DFT results

crystal; symmetry; functional; remark; result
orthorhombic Li2MgSnSe4; Pmn21; r2SCAN+rVV10; -; magnetic moment per formula unit 0.00 μB
Li2CoSnS4; Fmm2; HSEsol; -; magnetic moment 0.00 μB per formula unit
BaSiSe3; Cmc21; r2SCAN+rVV10; -; net moment 0.00 μB per formula unit
CuThNSe; P4/nmm; r2SCAN+rVV10; -; magnetic moment per formula unit 0.00 μB
K5Ni2O4F; P4/ncc; r2SCAN+U; -; net moment 0.00 μB/formula unit
monoclinic MnCr2S4; C2/m; r2SCAN; -; total spin moment 0.00 μB/formula unit
orthorhombic BaMg2Se3; Immm; r2SCAN+rVV10; -; magnetic moment 0.00 μB per formula unit
trirutile-type Al2TeO6; -; r2SCAN; -; magnetic moment 0.00 μB/formula unit
hexagonal KSc4SbS4; P63/mmc; r2SCAN; -; magnetic moment 0.00 μB/formula unit
rhombohedral BaBe3O4; R3; r2SCAN; -; total spin moment 0.00 μB per formula unit
CdCuMg2O4; Pmm2; PBEsol+SOC; another spin order may be lower; net moment per formula unit 0.64 μB
monoclinic Ba2GeSi3O10; P21; r2SCAN; -; total magnetic moment 0.00 μB/formula unit
Sr3CuGe2; Pnma; r2SCAN+rVV10; -; net magnetic moment 0.00 μB/formula unit
Ti2GeSi3; Pmmn; r2SCAN; -; net moment 0.00 μB/formula unit
tetragonal FeRh3Al4; P4/mmm; r2SCAN; the magnetic order is undecided; total magnetic moment 0.52 μB per formula unit
zinc-blende MnTe; -; LDA; other calculations of this phase find no net moment; total spin moment per formula unit 4.88 μB
Mg13Ni4Sn; Immm; r2SCAN; -; net moment 0.00 μB per formula unit
cubic HoNiBi; F-43m; LDA+U; other calculations of this phase find no net moment; magnetic moment per formula unit 3.51 μB
rhombohedral KAgNb2O6; R3m; r2SCAN; -; magnetic moment 0.00 μB per formula unit
θ-MnN; I4/mmm; r2SCAN+rVV10; -; magnetic moment 0.00 μB per formula unit
tetragonal Mo6CdB6; I-4m2; r2SCAN; -; net moment 0.00 μB/formula unit
orthorhombic CoRh2Pt5; Fmmm; r2SCAN; -; total magnetic moment per formula unit 6.22 μB
pyrochlore Gd2Sn2O7; -; r2SCAN; -; magnetic moment per formula unit 0.00 μB
orthorhombic PbBi2S4; Imma; r2SCAN+rVV10; -; total spin moment per formula unit 0.00 μB
monoclinic V6NS2; C2/m; r2SCAN; -; magnetic moment 0.00 μB per formula unit
orthorhombic Cd2ZnS3; Imm2; r2SCAN; -; magnetic moment 0.00 μB per formula unit
orthorhombic LiBiO3; Pnna; r2SCAN+rVV10; -; magnetic moment per formula unit 0.00 μB
hexagonal TbCd2; P6/mmm; PBE; 4f moments left out; net moment per formula unit 0.00 μB
Li3Bi; P3m1; r2SCAN; -; net magnetic moment 0.00 μB per formula unit
orthorhombic ZrNiSi; Pnma; PBE; -; net magnetic moment 0.00 μB per formula unit
trigonal MgNdCo2P2; P-3m1; PBEsol; another spin order may be lower; magnetic moment 3.36 μB/formula unit
LaSF; P4/nmm; r2SCAN; -; total magnetic moment 0.00 μB/formula unit